{"compound": "BaCo12B6", "space_group": "R-3m", "method": "DFT (r2SCAN)", "density of electronic states at ε_F [per eV per atom]": 0.45}
{"compound": "RbF3", "space_group": "P212121", "method": "hybrid DFT (HSE06)", "computed E_g [eV]": 4.34}
{"compound": "delta-Ni2Al3", "method": "DFT (r2SCAN)", "ħω_p,a [eV]": 5.8, "c-axis plasma frequency [eV]": 4.5}
{"compound": "CuCoPdO4", "space_group": "Imma", "system": "calculated at 300 K", "method": "r2SCAN+U", "lattice thermal conductivity along the a axis [W m⁻¹ K⁻¹]": 18, "LTC along the b-axis [W m⁻¹ K⁻¹]": 20, "lattice thermal conductivity along [001] [W m⁻¹ K⁻¹]": 20}
{"compound": "NiPt2Au9", "space_group": "C2/m", "method": "PET-OMat-S (machine-learned potential)", "remark": "without LO-TO splitting", "highest Γ-point phonon frequency [cm-1]": 170}
{"compound": "Ti4GaC3 MAX phase", "method": "DFT (r2SCAN)", "room-temperature resistivity [uOhm cm]": 19.0}
{"compound": "RbEuSiS4", "space_group": "P212121", "method": "r2SCAN+rVV10", "Rb rms displacement from equilibrium along a, ⟨u_a²⟩^(1/2), at 298 K [angstrom]": 0.200, "rms displacement of Rb along the b axis at 298 K [angstrom]": 0.157, "root-mean-square displacement of rubidium along the c axis at 298 K [angstrom]": 0.130, "Eu rms displacement from equilibrium along a, ⟨u_a²⟩^(1/2), at 298 K [angstrom]": 0.102, "rms displacement of Eu along the b axis at 298 K [angstrom]": 0.111, "root-mean-square displacement of europium along the c axis at 298 K [angstrom]": 0.116}
{"compound": "WNi7", "space_group": "I4/mmm", "method": "DFT (PBEsol)", "near-Fermi-level density of states (DOS, window half-width ≈ 0.2 eV) [states/eV per atom]": 1.024}
{"compound": "L12 TiPt3", "space_group": "Pm-3m", "system": "Cr substituting for Ti, 1 in 8", "method": "hybrid DFT (HSE06)", "remark": "doubtful", "near-Fermi-level density of states (DOS, window half-width ≈ 0.4 eV) [states/eV per atom]": 0.319}
{"compound": "LiCaYBr6", "space_group": "P-31c", "method": "hybrid DFT (HSE06)", "computed direct band gap [eV]": 5.35, "computed E_gap with SO coupling [eV]": 5.08, "computed smallest direct gap including spin–orbit coupling (SOC) [eV]": 5.31}
{"compound": "ordered CaAu2Ga0.5Al1.5", "space_group": "P-4m2", "method": "DFT (r2SCAN)", "product of resistivity and electron mean free path along the least favourable axis [×10⁻¹⁶ Ω m²]": 41.5}
{"compound": "Zn2CdGe3As6", "space_group": "C2", "method": "hybrid DFT (HSE06)", "computed E_g [eV]": 0.00}
{"compound": "BaHf2N3", "space_group": "Immm", "method": "DFT (r2SCAN)", "atomic volume [Å³/atom]": 15.4}
{"compound": "K2Pd2Sb", "space_group": "R-3m", "system": "(0001) surface plane", "method": "RPBE", "ΔE_H (RPBE) [eV]": 0.05, "ΔE_S (RPBE) [eV]": -1.178, "hydrogen adsorption energy minus sulfur adsorption energy calculated with the RPBE functional [eV]": 1.22}
{"compound": "PbSb2O6-type manganese antimonate", "method": "r2SCAN+U", "root-mean-square displacement of Mn along one axis at 298 K [angstrom]": 0.085, "root-mean-square displacement of Sb along one axis at 298 K [angstrom]": 0.063, "root-mean-square displacement of O along one axis at 298 K [angstrom]": 0.079}
{"compound": "Bi2PoSe2", "space_group": "R3m", "system": "sheet, 2 layers", "method": "r2SCAN+D3(BJ)", "mean distance to the closest neighbouring atom [angstrom]": 3.003, "thickness between the outermost atoms [angstrom]": 17.17, "average interlayer spacing [angstrom]": 10.03}